DFT results

1. Zr2Co3Ga (11-23) surface [P6_3/mmc]: r2SCAN surface energy 2.14 J/m²